First-principles data

r2SCAN run on PtBaGe2As (I4mm, tetragonal) finished: unit cell volume = 218.6 Å³, number of formula units Z = 2
r²SCAN+D4 run on ZnGaAlO4 (Imma, orthorhombic) finished: volume of the unit cell (Z = 4) = 274.0 Å³
r2SCAN run on GaCoFe2 (P4/mmm, tetragonal) finished: unit cell volume = 48.08 Å³, number of atoms in the cell = 4
r2SCAN run on Nb4Na2O11 (Cm, monoclinic) finished: unit cell volume = 445.1 Å³, number of formula units Z = 2
BEEF-vdW run on TiCu3 (Pm-3m) finished: volume of the conventional unit cell = 55.32 Å³, number of atoms in the cell = 4, volume per atom = 13.83 Å³
r²SCAN+U run on TiAm2O3 (Immm, orthorhombic) finished: unit-cell volume (12 atoms) = 177.0 Å³
SCAN+rVV10 run on ZrAg2K2Te4 (C222, orthorhombic) finished: unit-cell volume (Z = 2) = 589.2 Å³
MACE-MPA-0 (machine-learned potential) run on CoMoEuP2 (I-4m2, tetragonal) finished: unit cell volume (Z = 2) = 164.4 Å³
PET-OMat-S (machine-learned potential) run on In2NP (P3m1) finished: volume of the unit cell (Z = 1) = 84.12 Å³, volume per atom = 21.03 Å³
r2SCAN run on Ga3Rh2Sr (P6/mmm, hexagonal) finished: cell volume (Z = 1) = 109.1 Å³
r2SCAN run on Sn3Rh2Y3 (Cmcm, orthorhombic) finished: volume of the unit cell (Z = 4) = 737.9 Å³, volume per atom = 23.06 Å³
r²SCAN+rVV10 run on AgTmTe2 (R3m, rhombohedral) finished: unit cell volume (hexagonal axes, 12 atoms) = 371.2 Å³
r2SCAN run on Ti6ZrN7 (R-3, rhombohedral) finished: cell volume (hexagonal axes) = 415.4 Å³, number of atoms in the cell = 42
SevenNet-0 (machine-learned potential) run on Mg2SrAs2O8 (R-3, rhombohedral) finished: unit cell volume (hexagonal axes, Z = 3) = 501.9 Å³
HSE06 run on Hf4GaO8 (F-43m) finished: volume of the unit cell (Z = 4) = 784.8 Å³, volume per atom = 15.09 Å³
PET-OMAD-S (machine-learned potential) run on gallium orthoniobate (C2/m, monoclinic) finished: cell volume (Z = 4) = 299.4 Å³, volume per atom = 12.47 Å³
r2SCAN run on In3AgK2Se6 (C2/c, monoclinic) finished: unit-cell volume (Z = 8) = 2944 Å³, volume per atom = 30.67 Å³
OFR2 run on GaCuNi2 (P4/mmm, tetragonal) finished: conventional cell volume (Z = 1) = 44.81 Å³
r2SCAN run on NbTaLuLaO8 (P2, monoclinic) finished: unit cell volume (12 atoms) = 154.4 Å³
PBEsol run on AlLaBaS4 (P21/m, monoclinic) finished: unit cell volume = 348.8 Å³, number of atoms in the cell = 14
r2SCAN run on TlCu2S2 (I4/mmm, tetragonal) finished: cell volume (Z = 2) = 192.2 Å³
r2SCAN run on Ag6TeS2 (C2/c, monoclinic) finished: unit-cell volume (Z = 4) = 787.0 Å³
PBEsol run on Cu2UBa2S5 (C2/m, monoclinic) finished: cell volume = 442.7 Å³, number of formula units Z = 2, volume per atom = 22.13 Å³
PET-OMAD-S (machine-learned potential) run on matlockite-type BaFCl (P4/nmm, tetragonal) finished: cell volume V = 136.1 Å³, number of atoms in the cell = 6, volume per atom = 22.69 Å³